Simulation summary

At the r²SCAN+rVV10 level, rhombohedral Sr₂NI [R-3m] shows a S_vib(50 K) of 19.2 J/(mol K), a S_vib(100 K) of 56.0 J/(mol K), a S_vib(200 K) of 110.4 J/(mol K), a S_vib(298 K) of 146.4 J/(mol K), a S_vib(600 K) of 214.0 J/(mol K) and a S_vib(1000 K) of 264.4 J/(mol K). According to r²SCAN+rVV10, orthorhombic BaSrZnS₃ [Pnma] has a S_vib(50 K) of 22.2 J/(mol K), a S_vib(100 K) of 70.2 J/(mol K), a S_vib(200 K) of 150.0 J/(mol K), a S_vib(298 K) of 204.0 J/(mol K), a S_vib(600 K) of 304.8 J/(mol K) and a S_vib(1000 K) of 381.0 J/(mol K).